First-principles data

V3MoSi2Ge2 (Pmm2, #25) by SCAN+rVV10 → volume of the unit cell (8 atoms) 110.5 Å³
InGa2AlP4 (I-4) by r2SCAN+D4 → volume of the unit cell (16 atoms) 341.6 Å³